NiIrZnIn (F-43m) was studied in r²SCAN, where its real dielectric function ε1(633 nm) equals -4.5 and its imaginary dielectric function ε2(633 nm) equals 17.